DFT results

PBE+U run on Na2BaV4O12 in P4/mmm finished: net magnetic moment = 0.00 μB per formula unit
OFR2 run on CrAg3S4 in Fmm2 (remark: another spin order may be lower) finished: net magnetic moment = 1.00 μB per formula unit